With r2SCAN+rVV10, we obtain for ordered Cs₁.₅K₀.₅ZnCl₄ in P3̄m1 a Cs 5p orbital occupancy per atom of 6.0, a band center ε_5p − E_VBM of occupied Cs states of -6.09 eV, a K 3p orbital occupancy per atom of 6.0, a band center ε_3p − E_VBM of occupied K states of -11.22 eV, a Zn 3d orbital occupancy per atom of 10 and a band center ε_3d − E_VBM of occupied Zn states of -4.61 eV. Calculations on V₂Mn₃Si in Cmmm with DFT (r2SCAN) yield a second-order elastic constant C11 of 221 GPa, a second-order elastic constant C12 of 8.3 GPa, a second-order elastic constant C13 of 72.8 GPa, a second-order elastic constant C22 of 224 GPa, a second-order elastic constant C23 of 73.6 GPa and a second-order elastic constant C33 of 176 GPa. With r2SCAN+rVV10, we obtain for amorphous Ge38Si27Te35 (remark: a learned potential made the glass; this method failed its lab check; its conductivities tend to be low) a vibrational thermal conductivity at 100 K in the Allen–Feldman model of 0.154 W/mK, a vibrational thermal conductivity at 150 K in the Allen–Feldman model of 0.166 W/mK, a vibrational thermal conductivity at 200 K in the Allen–Feldman model of 0.171 W/mK, a vibrational thermal conductivity at 250 K in the Allen–Feldman model of 0.173 W/mK, a vibrational thermal conductivity at 400 K in the Allen–Feldman model of 0.177 W/mK and a vibrational thermal conductivity at 500 K in the Allen–Feldman model of 0.177 W/mK. Calculations on TaRh₅ in Cmmm (under biaxial strain of +1% in the (010) plane) with DFT (r2SCAN) yield a V/N of 14.4 Å³ per atom. With r2SCAN+U, we obtain for K₂NiP₂O₆ in R3̄m a Néel temperature TN of 19 K, a MFA critical temperature Tc of 22 K, a Weiss temperature of -15 K, a bandwidth of the spin-wave dispersion of 6.3 meV, a largest spin-wave velocity of 4.0 km s⁻¹ and a lowest spin-wave speed c_min of 2.9 km s⁻¹. With DFT (r2SCAN), we obtain for silver(I) tellurate in C2/m (at T = 300 K) a phonon frequency at 50% of cumulative κ_lat (grain size 100 nm) of 105 cm⁻¹ and a phonon frequency at 90% of cumulative κ_lat (grain size 100 nm) of 305 cm⁻¹. With DFT (r2SCAN), we obtain for Rh2InGe in Pmmn an EFG Vzz (Ge) of 5.48 ×10²¹ V/m², an electric field gradient asymmetry η at the germanium nucleus of 0.68, a magnitude of e²qQ/h at the Ge site of 26.0 MHz and a highest Ge NQR frequency of 4.16 MHz. Calculations on ScTaNi2Pt4 in Pmm2 with DFT (r2SCAN) yield an EFG Vzz (Sc) of 1.20 ×10²¹ V/m², an electric field gradient asymmetry η at the scandium nucleus of 0.10, a magnitude of e²qQ/h at the Sc site of 6.40 MHz, a highest Sc NQR frequency of 1.37 MHz, an EFG Vzz (Ta) of 6.66 ×10²¹ V/m² and an electric field gradient asymmetry η at the tantalum nucleus of 0.51. With DFT (r2SCAN), we obtain for V3Si in I-42m a DOS(EF) of 0.52 per eV per atom. With r2SCAN+rVV10, we obtain for a-In₀.₆₆Zn₀.₃₄O₁.₃₃ (remark: a learned potential made the glass) an average Born effective charge of In of 3.20 e, an average Born effective charge of O of -2.13 e and an average Born effective charge of Zn of 2.12 e. With DFT (r2SCAN), we obtain for Li₂Ag(CO₃)₂ in P1̄ a V/N of 10.8 Å³ per atom. With r2SCAN+rVV10, we obtain for CaZnBr4 in Pnma (temperature: 300) a largest eigenvalue of κ_lat (r2SCAN, phonon BTE, T = 300 K) of 0.65 W/mK, an isotopically pure average lattice thermal conductivity at 300 K (r2SCAN, BTE) of 0.60 W/mK, a four-phonon (4ph) share of scattering among the phonons responsible for heat transport at 300 K from the Peierls–Boltzmann equation in r2SCAN of 20.4 %, a phonon mean free path at 50% cumulative lattice thermal conductivity at 300 K (BTE, r2SCAN) of 7.6 nm, a κL along a at 300 K (BTE, r2SCAN) of 0.57 W/mK and a b-axis κl at T = 300 K obtained by solving the BTE with the r²SCAN functional of 0.65 W/mK. Calculations on C₈H₇NO₃S in P2₁/m with r2SCAN+rVV10 yield a bulk modulus B of 11 GPa. With r2SCAN+rVV10, we obtain for Cs₂RbAg₂Br₇ in I4/mmm a mean Bader atomic volume of cesium of 38.8 Å3, a mean Bader atomic volume of rubidium of 28.3 Å3, a mean Bader atomic volume of silver of 16.9 Å3 and a mean Bader atomic volume of bromine of 36.2 Å3. With hybrid DFT (HSE06), we obtain for the Oᵢ–Cᵢ complex in diamond cubic elemental silicon in Fd3̄m an Eb (positive if bound) for p-type limit, EF = Ev of 1.61 eV, an Eb (positive if bound) for EF = Ev + Eg/2 of 1.55 eV, an Eb (positive if bound) for n-type limit, EF = Ec of 1.42 eV and an Eb (positive if bound) for neutral pair from neutral constituents of 1.55 eV. Calculations on the (0001) surface of CaMoF6 in R-3 (ending in half a plane of Ca over 3 F) with r2SCAN+U yield a magnetic moment within the atomic spheres of the uppermost Mo atoms of 0.99 Bohr magnetons. With r2SCAN+rVV10, we obtain for C10H10Cl2N2 in C2/c an energy above hull (E_hull) of 222 meV/atom, an atomization energy per atom of 4.85 eV atom⁻¹ and a volumetric mass density of 1.58 g/cc. Calculations on the Ga(As)–Be(Ga) complex in ZB gallium monoarsenide with hybrid DFT (HSE06) yield an Eb (positive if bound) for p-type limit, EF = Ev of 0.64 eV, an Eb (positive if bound) for EF = Ev + Eg/2 of 0.18 eV, an Eb (positive if bound) for n-type limit, EF = Ec of -0.96 eV and an Eb (positive if bound) for neutral pair from neutral constituents of 0.75 eV. Calculations on AuSnSb in P-43m with DFT (r2SCAN) yield a V/N of 26.0 Å³ per atom. Calculations on Na4Lu(CO3)3F in Cc with DFT (r2SCAN) yield a nearest-neighbour bond length d(C–O) of 1.25 angstrom, a nearest-neighbour bond length d(Lu–F) of 2.14 angstrom, a nearest-neighbour bond length d(Lu–O) of 2.21 angstrom, a nearest-neighbour bond length d(Na–F) of 2.25 angstrom and a nearest-neighbour bond length d(Na–O) of 2.25 angstrom. Calculations on C₂₄H₂₆N₂O₁₄Zn₂ in P1̄ with r2SCAN+rVV10 yield an energy above hull (E_hull) of 169 meV/atom, an atomization energy per atom of 4.91 eV atom⁻¹ and a volumetric mass density of 1.85 g/cc. Calculations on Y2ScHf3N6 in C2/m with DFT (r2SCAN) yield an imaginary dielectric function ε2 (interband only) at 3 eV of 0.77 and an imaginary dielectric function ε2 (interband only) at 5 eV of 4.3. With DFT (r2SCAN), we obtain for LaRuGa₂ in Pnma a Ga 4s orbital occupancy per atom of 1.0, a DOS-weighted average of E − EF over occupied Ga 4s states of -6.99 eV, a Ga 4p orbital occupancy per atom of 2.0 and a DOS-weighted average of E − EF over occupied Ga 4p states of -3.02 eV. Calculations on LiSr₂AgO₄ in P4/mmm (+1.5% [001] uniaxial strain) with HSEsol yield a calculated Eg (direct) of 2.511 eV, an E(ε) − E(0) of 1.569 meV/atom and a uniaxial stress (tension positive) of 2.494 GPa.